Crystal; Space group; Case; Functional; Remark; Result; experimental value
Co₃Ir₂Si₅; C2/m; -1.6% uniaxial strain along [100]; PBEsol+DMFT; -; electronic heat capacity coefficient γ 15.28 mJ/(mol K²); -
YMn6AlGe5; P-6m2; -; r2SCAN; -; "energy above hull 49 meV/atom; cohesive energy 3.87 eV/atom; states at Fermi level 0.48 per eV per atom; unenhanced Sommerfeld coefficient 14.7 mJ/(mol K²); density 6.80 g/cm³"; -
La3CoGa3Sn2; P-62m; (10-10) surface, 6.4 Å film; PBEsol+DMFT; -; electronic heat capacity coefficient γ 14.733 mJ/(mol K²); -
L21 SmAu₂In; -; -; r2SCAN; 4f levels left out; "energy above hull 0.0 meV/atom; states at Fermi level 0.37 per eV per atom; unenhanced Sommerfeld coefficient 3.48 mJ/(mol K²); density 12.62 g/cm³; formation energy with spin-orbit coupling -0.778 eV/atom"; -
Sr2ScPd3As4; P-4m2; -; r2SCAN; -; "energy above hull 76 meV/atom; cohesive energy 4.14 eV/atom; states at Fermi level 0.38 per eV per atom; unenhanced Sommerfeld coefficient 9.1 mJ/(mol K²); density 6.67 g/cm³"; -
Co3N; P6322; -0.8% biaxial strain in the (10-10) plane; PBEsol+DMFT; -; electronic heat capacity coefficient γ 40.68 mJ/(mol K²); -
amorphous 83SiO₂-8.8P₂O₅-8.2Al₂O₃ (mol%); -; -; r2SCAN+rVV10; "a learned potential made the glass; the cells have voids"; "vibrational entropy at 300 K 1.71 k_B per atom; zero-point energy 104 meV/atom"; -
tetragonal BaNi₂P₄; -; -; PBEsol+DMFT; -; electronic heat capacity coefficient γ 7.329 mJ/(mol K²); -
Mg₃ZnO₄; Cmmm; -; r2SCAN; -; "vibrational entropy (50 K) 2.4 J/(mol K); vibrational entropy (100 K) 18.4 J/(mol K); vibrational entropy (200 K) 72.0 J/(mol K); vibrational entropy (298 K) 126.4 J/(mol K); vibrational entropy (600 K) 246.4 J/(mol K); vibrational entropy (1000 K) 344.0 J/(mol K)"; -
Co₂Pt₈ZnCd; I4/mmm; at 10 GPa; PBEsol+DMFT; -; electronic heat capacity coefficient γ 137.9 mJ/(mol K²); -
MgHf₃N; Pm3̄m; -; PET-OMAD-S (machine-learned potential); -; "lowest optical phonon at the zone centre (negative if imaginary) 130.2 cm⁻¹; mean linear thermal expansion coefficient at 300 K 7.536 10⁻⁶/K; mean Grüneisen parameter at 300 K 1.426; heat capacity at constant pressure at 300 K 111.15 J/(mol K); entropy at 298.15 K 157.85 J/(mol K)"; -
Zr₃Mn₂Au; P4/mmm; (110) face, 4.5 Å film; PBEsol+DMFT; -; electronic heat capacity coefficient γ 16.266 mJ/(mol K²); -
PdSn2 with Pb on 6 of 16 Sn sites; -; -; r2SCAN; -; "volume change on forming from the elements -5.77 %; heat of formation -0.346 eV/atom; energy above competing phases 0.046 eV/atom"; -
Fe5Pd5Pt2; C2/m; -; r2SCAN; -; "energy above hull 64 meV/atom; cohesive energy 4.75 eV/atom; states at Fermi level 0.60 per eV per atom; unenhanced Sommerfeld coefficient 16.9 mJ/(mol K²); density 11.76 g/cm³; formation energy with spin-orbit coupling -0.147 eV/atom"; -
TiTa3N6; C2; -; PET-MAD, harmonic, at constant volume, on a structure that the potential relaxed and DFT didn't; -; harmonic heat capacity at 298 K by a learned potential 191 J/(mol K); -
Nb₉Mo; P2₁/m; -; r2SCAN; -; "energy above hull 5 meV/atom; cohesive energy 6.38 eV/atom; states at Fermi level 1.26 per eV per atom; unenhanced Sommerfeld coefficient 29.7 mJ/(mol K²); density 8.72 g/cm³"; Nb0.9Mo0.1 (alloy, bcc, Im-3m): Sommerfeld coefficient = 5.76 mJ/(mol K²)